{"formula": "CaC4O4", "sg": "C2/m", "xc": "r2SCAN", "static dielectric constant": 6.4}
{"formula": "YBi2O4Cl", "sg": "P4/mmm", "case": "+1.5% uniaxial strain along [001]", "xc": "PBE", "static dielectric constant": 31.2}